- cubic Mn23Si6 in Fm-3m: r²SCAN net magnetic moment 5.94 μB per formula unit
- rhombohedral Ag3Cd3GaTe6 in R3: r²SCAN+rVV10 magnetic moment 0.00 μB/formula unit
- trigonal Sc2NH in P3m1: r²SCAN magnetic moment per formula unit 0.7 μB
- triclinic CrTi(PO4)3 in P1: r²SCAN+U magnetic moment 1.00 μB/formula unit